Simulation summary

formula, symmetry, system, theory, result
barium yttrium tantalate (Ba2YTaO6), Fm-3m, -, DFT-r2SCAN, position of the highest-frequency peak in the oxygen NQR spectrum 0.165 MHz
Li3PTeSe3, Cm, -0.75% biaxial strain in the (100) plane, M08-SO, "calculated direct gap Eg,dir 4.600 eV"
tetragonal YC2, I4/mmm, at 600 K, DFT-r2SCAN, median heat-carrier speed 3.9 km s⁻¹
MgScTa, P3m1, -, DFT-PBEsol, resistivity ρ at 300 K 63.3 uOhm cm
Na4BaSb2, R-3m, -, r²SCAN+rVV10, magnitude of the Sb quadrupole coupling constant 33.3 MHz; position of the highest-frequency peak in the antimony NQR spectrum 10.0 MHz
Zr5Al3C, P63/mcm, (11-20) surface, DFT-r2SCAN, E_surf 1.85 J m⁻²
LiCu2Si(111) surface, Fm-3m, "Cu-terminated, with Si beneath", DFT-r2SCAN, vacuum work function 4.38 eV
Sr2CaBN3, P4/mmm, La on Ca's site, r²SCAN with HSE06 band edges, E(+1/0) - E_VBM 1.70 eV; E_CBM - E(+1/0) 0.00 eV